Calculated properties

K6Mg3H4F8 (I-4m2), carriers: holes
functional: HSE06 with spin-orbit coupling where it matters, at 300 K
density-of-states mass of the holes in HSE06: 1.51 mₑ

Ba$_3$Si$_2$As$_4$ (C2/c)
functional: HSE06 with spin-orbit coupling where it matters, at 300 K
density-of-states mass of the holes in HSE06: 2.59 mₑ

Cu$_2$HgSiS$_4$ (Pmn2$_1$)
functional: HSE06 with spin-orbit coupling where it matters, at 300 K
density-of-states mass of the holes in HSE06: 1.31 mₑ